Calculated properties

Crystal; Symmetry; System; lab value; Method; Remark; Result
LaCu2Al; R-3m, rhombohedral; -; -; DFT (r2SCAN); -; "nearest neighbours (Cu–Al) 2.50 Å; nearest neighbours (La–Cu) 2.96 Å"
MgGeAs2; I-42d; Cr on Mg's site; -; hybrid DFT (HSE06); -; "transition level above valence band (+1/0) 0.03 eV; transition level below conduction band (+1/0) 1.50 eV; transition level above valence band (0/-1) 1.29 eV; transition level below conduction band (0/-1) 0.24 eV"
Er2MoO5; P4_2/m, tetragonal; -; -; hybrid DFT (HSE06); 4f levels left out; calculated least direct gap 1.53 eV
hcp osmium(0001); -; top layer Os, then Os; -; DFT (r2SCAN); -; tensile surface stress averaged over directions 5.5 N/m
AgBi5S8; F-43m, cubic; -; -; r2SCAN+rVV10 and r2SCAN; -; "hole Frohlich coupling 1.98; hole polaron binding 55 meV; hole polaron mass 2.5 m_e; mean longitudinal polar phonon 27 meV"
austenitic Ni2MnGa; -; -; saturation magnetisation 0.603 T (Heusler, 290 K); r2SCAN+SOC; -; spin magnetisation 1.16 T
CaMg2 on diamond(111); -; -; -; DFT (r2SCAN); -; interface energy 2.94 J/m²
K2AuLiS2; C2/m, monoclinic; -; -; DFT-PBEsol; -; "hole mass (harmonic mean over directions) 1.389 m_e; shear modulus (Hill average) 7.96 GPa; Young's modulus (Hill average) 20.58 GPa; Poisson's ratio (Hill average) 0.293; longitudinal speed of sound in a polycrystal 2.836 km/s"
Zn2SnGeN4; Pmn21; -; -; DFT (r2SCAN); -; "powder d 2.75 pm/V; largest d with pump and harmonic polarised alike 4.67 pm/V; Miller ratio 0.019 pm/V"
ordered Cd0.2Hg0.2Mg0.1Zn0.5Se; Pm, monoclinic; -; -; hybrid DFT (HSE06); -; calculated band gap 1.2 eV
HRhS2; Pmn2_1, orthorhombic; under biaxial strain of -1% in the (010) plane; -; vdW-DF-cx; -; "energy relative to the unstrained cell 1.831 meV/atom; mean in-plane stress, positive in tension -1.838 GPa"
C12H12Cl4AuN2; P-1, triclinic; -; -; N12; doubtful: it includes the strain energy of another functional's geometry; energy of formation -0.2 eV per atom
C7H24NNaO5S2; P-1, triclinic; -; -; r2SCAN+rVV10; -; mean electron mass 2.10 electron masses
Nb3Pt(110)/MnSb(10-10) junction; -; -; -; r2SCAN+rVV10; -; "work of separation 3.22 J/m²; shortest distance across 2.74 Å; contact potential -0.481 eV"
Nb7Ni6 μ phase; -; neutral Ni monovacancy, Ni-rich; -; DFT (r2SCAN); -; "unrelaxed formation energy 2.61 eV; change of net moment -2.3 μB"
NaBiMoO4(SO4); I-4, tetragonal; -; -; DFT (r2SCAN); -; calculated least direct gap with spin-orbit coupling 3.31 eV
Mg2Ir; Cmcm, orthorhombic; -; -; DFT (r2SCAN); -; "interband ε2 (3 eV) 12; interband ε2 (5 eV) 6.6"
Sr2Ni3CuAs4; P-4m2, tetragonal; -; -; DFT (r2SCAN); -; "wavelength (dip in reflectance) 480 nm; reflectance (dip in reflectance) 22 %"
LaAgZnGa2; I-4m2, tetragonal; -; -; DFT (r2SCAN); -; "quadrupole coupling size (Ga) 8.36 MHz; highest NQR line (Ga) 4.19 MHz"
LaPt3In3; P63/m; -; -; DFT (r2SCAN); -; "quadrupole coupling size (In) 297 MHz; highest NQR line (In) 49.0 MHz"
ZrCoGa; P-62m, hexagonal; -; -; DFT (r2SCAN); -; net moment 0.0 μB per atom
B-tantalum pentoxide; -; substitutional Au on the Ta site; -; hybrid DFT (HSE06); -; "transition level above valence band (-2/-3) 3.15 eV; transition level below conduction band (-2/-3) 1.55 eV; transition level above valence band (-3/-4) 3.32 eV; transition level below conduction band (-3/-4) 1.39 eV"
ordered KSe0.5S0.5; P6_3mc, hexagonal; under biaxial strain of +4.5% in the (0001) plane; -; revM06; -; calculated smallest direct gap 3.944 eV
Ta3B4; Immm; -; -; PBEsol+SOC; -; "plasma energy (a) 6.1 eV; plasma energy (b) 5.7 eV; plasma energy (c) 5.4 eV"